Simulation summary

With PBEsol, we obtain for Mg3Te2Se [Immm, No. 71] a min. optical phonon freq. at Γ (imag. as negative) of 66.86 cm^-1. With r2SCAN, we obtain for RhTi7 [Immm, No. 71] a formation energy of -0.20 eV/atom. Calculations on Cr2FeNi9 [P4/mmm] with r2SCAN yield a L* of 84, an a* (CIELAB colour) of -1, a b* value of 0.00 and a C*_ab of 1. Calculations on AlAg2Sr2 [Fdd2, No. 43] with r2SCAN yield an ω_p of 3.08 eV, a root-mean-square Fermi velocity of 3.63 ×10⁵ m/s, a figure of merit ρ_0λ of 21.1 ×10⁻¹⁶ Ω m², a smallest intraband plasma frequency of 2.24 eV, a plasma frequency along the direction where it is highest of 4.09 eV and a ρλ product along the best axis of 12.6 ×10⁻¹⁶ Ω m².